{"formula": "orthorhombic BiSn2Ag7Mg2", "sg": "Cmmm", "xc": "r2SCAN", "L*": 84, "CIELAB red-green coordinate a*": 1, "b* value": 2, "chroma C*": 2}